Q: What does r²SCAN give for Cs2Ca2P6O18·2H2O (P21/c)?
A: The energy above hull is 19 meV/atom, the cohesive energy is 5.06 eV/atom and the density is 2.88 g/cm³.

Task: estimate the r²SCAN result for Cu3(PO4)2 (P-1) (calculated at 300 K).
Answer: median speed (heat carriers along the best direction) 2.5 km/s and median lifetime (heat carriers along the best direction) 6.0 ps

Task: estimate the r2SCAN+U result for RaCuOsO5 (C2/c).
Answer: sizes of spin moments (with spin-orbit coupling, Os) 0.24 μB

Task: estimate the HSE result for PdSnTeSe3 (P21) (+2% uniaxial strain along [010], other dimensions held).
Answer: calculated band gap 0.49 eV

Task: estimate the r2SCAN with HSE06 band edges result for a substitutional N impurity at the S site (N(S)) in sulvanite (Cu3VS4) (growth conditions most conducive to defect formation) (remark: further charges may be stable).
Answer: formation energy with Fermi level in mid gap 2.14 eV

Q: What does the study of a defect in HSE06 (with r2SCAN+rVV10's lattice and size correction) give for Zr on Sr's site in Sr2SeBr2 (P-3m1)?
A: The defect's donor level by HSE06, below the conduction-band bottom is 1.30 eV, the defect's acceptor level by HSE06, above the valence-band top is 3.94 eV and the defect's deepest level by HSE06, from the nearer band edge is 2.03 eV.

Task: estimate the r2SCAN+rVV10 result for SrTeO4 (P21/c).
Answer: density 5.14 g/cm³, energy above competing phases -91 meV/atom and cohesive energy 4.66 eV/atom

Task: estimate the r2SCAN+U and HSE06 result for NiCo4VS8 (R3m).
Answer: elastic constant (C11) 143 GPa, elastic constant (C12) 62.9 GPa, elastic constant (C13) 68.3 GPa, elastic constant (C22) 186 GPa, elastic constant (C23) 72.3 GPa and elastic constant (C33) 187 GPa